Task: estimate the DFT-PBE result for zincite (zinc(II) oxide).
Answer: volume of the unit cell (Z = 2) 49.64 Å³

Q: What does MACE-MPA-0 (machine-learned potential) give for orthorhombic PtFe7 [Cmmm, no. 65]?
A: The volume of the unit cell (Z = 2) is 201.2 Å³ and the volume per atom is 12.58 Å³.

Task: estimate the DFT (r2SCAN) result for tetragonal Rh2YbGe2 [I4/mmm, no. 139].
Answer: volume of the unit cell 175.0 Å³, number of atoms in the cell 10 and volume per atom 17.50 Å³

Task: estimate the DFT-PBE result for hexagonal Al3Ag2La [P6/mmm, no. 191].
Answer: volume of the unit cell (Z = 1) 121.2 Å³

Task: estimate the DFT (r2SCAN) result for hexagonal AlTaCd2B8 [P6/mmm, no. 191] (remark: doubtful).
Answer: volume of the unit cell 121.6 Å³ and number of formula units Z 1

Task: estimate the hybrid DFT (HSE06) result for hexagonal Fe6BGe2 [P-62m, no. 189] (remark: doubtful).
Answer: volume of the unit cell 108.4 Å³, number of formula units Z 1 and volume per atom 12.04 Å³

Q: What does MS0 give for tetragonal Ni6CrGe [P4/mmm, no. 123] (remark: doubtful)?
A: The volume of the unit cell is 87.21 Å³ and the number of formula units Z is 1.

Q: What does PBE+U give for orthorhombic MnInSr2O5 [Ima2, no. 46]?
A: The volume of the unit cell (Z = 4) is 518.8 Å³.

Q: What does DFT-PBEsol give for trigonal GaAlP2 [P3m1, no. 156]?
A: The volume of the unit cell is 81.19 Å³, the number of formula units Z is 1 and the volume per atom is 20.30 Å³.

Q: What does DFT (r2SCAN) give for monoclinic CuCaBaO3 [C2/m, no. 12]?
A: The volume of the unit cell is 350.0 Å³ and the number of atoms in the cell is 24.

Q: What does r²SCAN+SOC give for cubic InAu3 [Pm-3m, no. 221]?
A: The volume of the unit cell is 72.92 Å³ and the number of atoms in the cell is 4.

Q: What does PET-OMat-S (machine-learned potential) give for Li2Mn3VO8 [C2/m]?
A: The volume of the unit cell (28 atoms) is 299.7 Å³ and the volume per atom is 10.71 Å³.

Q: What does HSE06+D3 give for CsGdCdSe3 [Cmcm]?
A: The volume of the unit cell is 722.4 Å³ and the number of atoms in the cell is 24.

Task: estimate the rev-vdW-DF2+U result for CdZn4S4Se [R3m].
Answer: volume of the unit cell (hexagonal axes) 631.5 Å³ and number of formula units Z 3

Q: What does DFT-PBEsol give for triclinic WCrZr10 [P-1, no. 2]?
A: The volume of the unit cell is 246.9 Å³ and the number of formula units Z is 1.

Q: What does r²SCAN+U give for monoclinic W7HfSi16O48 [C2, no. 5]?
A: The volume of the unit cell is 1784 Å³ and the number of formula units Z is 2.

Q: What does DFT (r2SCAN) give for cubic Tl3VS4 (thallium vanadium sulfide) [I-43m, no. 217]?
A: The volume of the unit cell is 437.3 Å³, the number of atoms in the cell is 16 and the volume per atom is 27.33 Å³.

Q: What does PBE+U give for CaPrCrO4 [Cmc21]?
A: The volume of the unit cell (Z = 4) is 366.0 Å³ and the volume per atom is 13.07 Å³.

Q: What does r²SCAN+rVV10 give for orthorhombic NiAg3La2 [Pmm2, no. 25]?
A: The volume of the unit cell is 138.2 Å³ and the number of atoms in the cell is 6.

Task: estimate the DFT (r2SCAN) result for orthorhombic BeCdSSe [Pmn21, no. 31].
Answer: volume of the unit cell (Z = 2) 167.0 Å³

Q: What does SevenNet-l3i5 (machine-learned potential) give for CuAlO2 [I-42d]?
A: The volume of the unit cell (16 atoms) is 182.0 Å³ and the volume per atom is 11.37 Å³.

Q: What does MACE-MPA-0 (machine-learned potential) give for trigonal Cu5Be3S6Se2 [P3m1, no. 156]?
A: The volume of the unit cell (Z = 1) is 279.0 Å³.

Task: estimate the rev-vdW-DF2 result for cubic SO2 (sulfur(IV) oxide) [Fm-3m, no. 225].
Answer: volume of the unit cell 117.7 Å³ and number of formula units Z 4

Q: What does DFT (r2SCAN) give for orthorhombic Ir2CoGdB2 [Cmmm, no. 65]?
A: The volume of the unit cell (12 atoms) is 150.4 Å³.